formula; space group; system; functional; result
LaBeGe2; Cmcm; -; DFT (r2SCAN); "orbital-resolved DOS at EF for La 5d (eV⁻¹ per La atom) 0.39; orbital-resolved DOS at EF for La 4f (eV⁻¹ per La atom) 0.12; orbital-resolved DOS at EF for Ge 4s (eV⁻¹ per Ge atom) 0.059; orbital-resolved DOS at EF for Ge 4p (eV⁻¹ per Ge atom) 0.20"
Zr₂MoRh; No. 225; -; DFT (r2SCAN); "ε2 at 3 eV excluding the intraband (Drude) term 27; ε2 at 5 eV excluding the intraband (Drude) term 12"
Cu₂AuF₈; No. 12; -; r2SCAN+rVV10; "log-log slope of magnetic moment versus volume -0.08; hydrostatic bulk modulus 22.2 GPa"
CoMo₃; No. 71; under uniaxial strain of +1% in the [001] direction; r2SCAN+rVV10; net magnetization 0.54 Bohr magnetons per atom
cubic BaPbO₃; No. 221; -; DFT (r2SCAN); calculated electronic band gap 0.00 eV
Cu₂PbO₂; No. 15; -; DFT (PBEsol); lowest zone-center optical phonon frequency (negative if imaginary) 28.55 cm^-1
Ca₂Cu₃AuAs₄; No. 115; -; DFT (r2SCAN); density 6.91 g/cm³
Sc4RhPt2; R-3m; -; DFT (r2SCAN); "ε2 at 3 eV excluding the intraband (Drude) term 7.2; ε2 at 5 eV excluding the intraband (Drude) term 11"